Computed values

r²SCAN gives Cr3Mn3B4 in Amm2 a formation energy relative to the convex hull of 35 meV per atom, an E_coh of 4.82 eV atom⁻¹, a Fermi-level density of states of 0.36 per eV per atom, a band-structure Sommerfeld coefficient γ_band of 8.5 mJ/(mol K²) and a ρ of 6.74 g cm⁻³.